* KPOF5 (space group P-1, triclinic): r²SCAN+rVV10 volume of the unit cell (Z = 2) 205.8 Å³
* CrFe4 (space group I4/mmm, tetragonal): GGA-PBEsol volume of the unit cell (Z = 2) 109.5 Å³
* Sr2PbSnO6 (space group P4/mmm): GGA-PBE volume of the unit cell (10 atoms) 152.0 Å³
* Rh3Co (space group P63/mmc, hexagonal): PET-OMat-S (machine-learned potential) volume of the unit cell 107.5 Å³, number of atoms in the cell 8
* PdCoOSe (space group R3m): MACE-MPA-0 (machine-learned potential) (remark: doubtful: it relaxed to a cell whose proportions differ from the given one's by over 8%) volume of the unit cell (hexagonal axes, Z = 3) 183.7 Å³
* InAl6P6As (space group R3m, rhombohedral): LDA volume of the unit cell (hexagonal axes) 881.3 Å³, number of formula units Z 3
* ordered Mg0.5Cd0.5O (space group I41/amd, tetragonal): r²SCAN volume of the unit cell 181.8 Å³, number of atoms in the cell 16
* Heusler TiCu2In (space group Fm-3m, cubic): LDA volume of the unit cell 225.7 Å³, number of atoms in the cell 16, volume per atom 14.11 Å³